Within r2SCAN with HSE06 band edges, Fe on Zn's site in Sr2ZnWO6 (space group P21/c) (remark: further charges may be stable; The perfect crystal gains by a distortion that a defect or a carrier set off in another calculation, so it is probably unstable at 0 K, and these numbers are for the undistorted form) is found to have an E(+3/+2) - E_VBM of 1.20 eV, an E_CBM - E(+3/+2) of 3.38 eV, an E(+2/+1) - E_VBM of 1.37 eV, an E_CBM - E(+2/+1) of 3.22 eV, an E(+1/0) - E_VBM of 3.12 eV and an E_CBM - E(+1/0) of 1.46 eV. Within r2SCAN with HSE06 band edges, the YIr/H-terminated diamond (111) contact (remark: this method failed its lab check) is found to have an electron injection barrier of 3.41 eV and a hole injection barrier of 1.88 eV.